Calculated properties

Ge2TaNbS4 (P-6m2, hexagonal)
functional: DFT (r2SCAN)
nearest neighbours (Nb–S): 2.46 Å
nearest neighbours (Ta–S): 2.46 Å
nearest neighbours (Ge–S): 2.59 Å

Mg7Mn (P-6m2, hexagonal)
functional: DFT (r2SCAN)
nearest neighbours (Mg–Mg): 3.06 Å
nearest neighbours (Mg–Mn): 3.07 Å

La2ScAl3 (R-3m, rhombohedral)
functional: DFT (r2SCAN)
nearest neighbours (Sc–Al): 2.93 Å
nearest neighbours (La–Al): 3.43 Å

K2Ce2HfS6 (C2/m, monoclinic)
functional: r2SCAN+rVV10
nearest neighbours (Hf–S): 2.57 Å
nearest neighbours (Ce–S): 2.83 Å
nearest neighbours (K–S): 3.16 Å